Calculated properties

- Ba$_2$AgBiTi$_4$O$_{12}$ (Amm2, #38): r²SCAN V/N 12.8 A^3/atom